First-principles data

ZnFeCrO4 in Imma, at 300 K by r2SCAN+U → force from third-order IFCs as % of that from second-order IFCs at classical thermal displacements 16, % of heat-carrying phonon scattering from 4ph processes 4, percentage contribution of tunneling to thermal conductivity 1
BiFePtO6 in P-31c, at 600 K by r2SCAN+U → phonon thermal conductivity (κph) 5.7 W/(m·K), isotopically pure lattice thermal conductivity 5.7 W/(m·K), polycrystalline lattice thermal conductivity (100 nm grain size) 4.2 W/(m·K), lattice thermal diffusivity 1.7 mm²/s, isochoric heat capacity per unit volume 3.29 MJ/(m³ K), heat-capacity-weighted anharmonic linewidth-to-frequency ratio in percent 2.6